Task: estimate the HSE06 result for monoclinic SrCd$_{2}$H$_{6}$ (space group C2/m, monoclinic).
Answer: volume of the unit cell (18 atoms) 317.6 Å³ and volume per atom 17.64 Å³

Q: What does PBEsol give for rhombohedral CsAcTe$_{2}$ (space group R$\bar{3}$m, rhombohedral)?
A: The volume of the unit cell (hexagonal axes) is 532.7 Å³ and the number of formula units Z is 3.

Q: What does r2SCAN give for tetragonal K$_{2}$BaGeO$_{4}$ (space group I$\bar{4}$, tetragonal)?
A: The volume of the unit cell is 317.8 Å³ and the number of atoms in the cell is 16.

Task: estimate the PET-OMat-S (machine-learned potential) result for Hg3Zn2Se2Te3 (space group Imm2).
Answer: volume of the unit cell (20 atoms) 624.3 Å³

Task: estimate the PBE+D4 result for cubic copper(II) selenide (CuSe) (space group F$\bar{4}$3m, cubic).
Answer: volume of the unit cell 162.5 Å³ and number of formula units Z 4

Task: estimate the r2SCAN result for cubic AuIn$_{5}$Se$_{8}$ (space group F$\bar{4}$3m, cubic).
Answer: volume of the unit cell (56 atoms) 1479 Å³ and volume per atom 26.41 Å³

Q: What does rigid-ion Morse (force field) give for tetragonal Zr$_{3}$GeO$_{8}$ (space group I$\bar{4}$2m, tetragonal)?
A: The volume of the unit cell (24 atoms) is 265.9 Å³.

Task: estimate the PBEsol result for tetragonal MoCuAl (space group P4/nmm, tetragonal).
Answer: volume of the unit cell (6 atoms) 83.07 Å³

Q: What does r2SCAN give for Cs3SrSiS4I (space group P21)?
A: The volume of the unit cell (Z = 2) is 718.6 Å³.

Task: estimate the WC result for RbBiSe2 (space group R-3m).
Answer: volume of the unit cell (hexagonal axes) 376.6 Å³ and number of atoms in the cell 12

Task: estimate the r2SCAN result for BaSn (space group I41/amd).
Answer: volume of the unit cell 644.0 Å³ and number of atoms in the cell 16

Task: estimate the r2SCAN+U+rVV10 result for monoclinic Fe$_{4}$Ta$_{2}$O$_{9}$ (space group C2, monoclinic).
Answer: volume of the unit cell (60 atoms) 671.4 Å³